DFT results

| Compound | Space group | Functional | Remark | Result |
|---|---|---|---|---|
| orthorhombic PdZr2Si2 | Immm, #71 | PBEsol | - | unit cell volume 166.4 Å³; number of formula units Z 2 |
| orthorhombic AlIn3As2Sb2 | Cmm2, #35 | LDA | - | unit cell volume 466.6 Å³; number of formula units Z 2 |
| AsP7 | P1 | rVV10 | - | unit cell volume (Z = 1) 167.8 Å³ |
| monoclinic TaKS3 | Cc, #9 | HSE06 | - | unit cell volume (Z = 4) 576.6 Å³ |
| monoclinic ZnCdPb2Se4 | Pm, #6 | PBEsol | - | unit cell volume 243.0 Å³; number of formula units Z 1 |
| triclinic Ga2MgS2Se2 | P1, #1 | HSE06 | - | unit cell volume 168.9 Å³; number of atoms in the cell 7; volume per atom 24.12 Å³ |
| trigonal AlGa3N3Sb | P3m1, #156 | LAK | - | unit cell volume (Z = 1) 131.0 Å³ |
| ZnTe | P6422 | bond-order (force field) | doubtful: it relaxed to a cell whose proportions differ from the given one's by over 8% | unit cell volume 147.8 Å³; number of atoms in the cell 6 |
| orthorhombic Al6Ba5O14 | Cmc2_1, #36 | HSE06 | - | unit cell volume 1532 Å³; number of formula units Z 4 |
| Ga2AlInAsSb3 | Cm | LDA | - | unit cell volume 443.1 Å³; number of formula units Z 2 |
| orthorhombic Ti4CN3 | Cmmm, #65 | SevenNet-l3i5 (machine-learned potential) | - | unit cell volume (16 atoms) 156.1 Å³; volume per atom 9.758 Å³ |
| Zr8Fe3Ni | P422 | r2SCAN | - | unit cell volume 223.6 Å³; number of atoms in the cell 12 |
| rhombohedral Ga3O7P | R3m, #160 | r2SCAN | - | unit cell volume (hexagonal axes, 33 atoms) 364.7 Å³ |
| orthorhombic Sn4NiLa2 | Amm2, #38 | r2SCAN | - | unit cell volume (14 atoms) 369.4 Å³ |
| BaAg2O2 | I41/amd | r2SCAN | - | unit cell volume 370.6 Å³; number of formula units Z 4 |
| monoclinic Mo4Zr4SiGe3 | Pm, #6 | r2SCAN | - | unit cell volume 207.7 Å³; number of formula units Z 1 |
| monoclinic Ge4Si | C2/m, #12 | PET-MAD-S 1.6 (machine-learned potential) | - | unit cell volume 446.0 Å³; number of formula units Z 4; volume per atom 22.30 Å³ |
| rhombohedral ZnMgSeTe | R3m, #160 | r2SCAN | - | unit cell volume (hexagonal axes, 12 atoms) 330.8 Å³; volume per atom 27.57 Å³ |
| tetragonal Si3C | P-4m2, #115 | r2SCAN+rVV10 | - | unit cell volume 58.52 Å³; number of formula units Z 1 |
| orthorhombic AlCa3N3 | Cmce, #64 | r2SCAN | - | unit cell volume (56 atoms) 795.8 Å³ |
| LaAuOS | Cmme | PBEsol | - | unit cell volume 300.4 Å³; number of atoms in the cell 16 |
| rock-salt ZnO | - | optB88-vdW | - | unit cell volume 80.03 Å³; number of atoms in the cell 8 |
| PtGa4 | Fmmm | LDA | doubtful: it relaxed to a cell whose proportions differ from the given one's by over 8% | unit cell volume (20 atoms) 349.3 Å³ |
| L12 Pt3Sn | Pm-3m | r2SCAN | - | unit cell volume 65.28 Å³; number of atoms in the cell 4 |